C3NbTi2 (Pnma), (010) face; DFT-r2SCAN; work function 3.9 eV
AuHfSn (F-43m), (110) face; DFT-r2SCAN; work function 4.5 eV
PtY2 (Pnma), (100) face, top layer Y, then Y and Pt; DFT-r2SCAN; work function 2.7 eV
NNbSc (P4/nmm), (001) face; DFT-r2SCAN; work function 2.6 eV
Al6AuCuLa2 (P4mm), (100) face, top layer LaCuAl3, then LaAuAl3; DFT-r2SCAN; work function 4.0 eV
BaPdPtSn2 (P4/nmm), (001) face, top layer Ba, then Pt; DFT-r2SCAN; work function 1.8 eV